First-principles data

ordered Ti0.2Zr0.8 (space group R-3m) / DFT-HSE06 / unit cell volume (hexagonal axes): 328.5 Å³ / number of atoms in the cell: 15
Pt3SSe5 (space group P3m1) / optB88-vdW / unit cell volume: 195.3 Å³ / number of formula units Z: 1 / volume per atom: 21.70 Å³
gallium(III) arsenide (GaAs) / PET-OMat-S (machine-learned potential) / unit cell volume: 190.6 Å³ / number of atoms in the cell: 8
ordered Mg0.25Zn0.25Cd0.5F2 (space group Immm) / DFT-PBEsol / unit cell volume: 318.6 Å³ / number of atoms in the cell: 24
Cu4Al4Si7P12Se4 (space group P1) / DFT-HSE06 / unit cell volume (Z = 1): 602.3 Å³
LiMnOs3 (space group P-3m1) / DFT-r2SCAN / unit cell volume: 287.6 Å³ / number of atoms in the cell: 20
CsK2InCl4 (space group P2/m) / DFT-HSE06 / unit cell volume: 281.8 Å³ / number of atoms in the cell: 8
α-tin (space group Fd-3m) / CHGNet 0.3.0 (machine-learned potential) / unit cell volume (8 atoms): 294.9 Å³